DFT results

Q: What does GW (G0W0 from PBE) give for NaCl-type barium selenide?
A: The calculated minimum direct band gap is 3.324 eV.
Experiment gives it a smallest direct gap of 3.66 eV (NaCl structure, 2 K, at X).